cubic Ca₄Mg₄Fe₃H₂₂ (space group P4̄3m, cubic) | r2SCAN meta-GGA | energy above hull (E_hull): 0.0 meV/atom | E_coh per atom: 2.91 eV per atom | theoretical density: 2.54 g cm⁻³
monoclinic KBe₂B₃O₇ (space group C2/c, monoclinic) | r2SCAN meta-GGA | energy above hull (E_hull): 8 meV/atom | E_coh per atom: 6.31 eV per atom | theoretical density: 2.42 g cm⁻³
rhombohedral Pt₃TeS₈ (space group R3̄m, rhombohedral) | r2SCAN+rVV10 | energy above hull (E_hull): 78 meV/atom | E_coh per atom: 4.04 eV per atom | theoretical density: 6.40 g cm⁻³ | formation energy E_f calculated with spin–orbit coupling (SOC): -0.255 eV per atom
monoclinic RbK₃Np₂Se₆ (space group C2/m, monoclinic) | r2SCAN+rVV10 | energy above hull (E_hull): 46 meV/atom | E_coh per atom: 4.05 eV per atom | theoretical density: 5.06 g cm⁻³ | formation energy E_f calculated with spin–orbit coupling (SOC): -1.575 eV per atom